DFT results

CdBeTe2 (space group Pmc21), (110) surface, ending in CdBeTe over Te / r²SCAN+rVV10 / tensile surface stress averaged over directions 0.3 N/m
Pb$_2$HgCrO$_6$ (space group P-1, #2), (011) facet, terminated by Pb (out of PbO), with O (out of PbO) and Hg beneath / r²SCAN+rVV10 / tensile surface stress averaged over directions 0.3 N/m
La$_3$Co$_2$Zn$_2$ (space group C2/m, #12), (20-1) facet, terminated by half a layer of La, with LaZn beneath / r²SCAN / tensile surface stress averaged over directions 0.7 N/m
NdZnSn (space group P6$_3$/mmc, #194), (0001) facet, terminated by half a layer of Nd, with Sn beneath / r²SCAN / tensile surface stress averaged over directions -0.3 N/m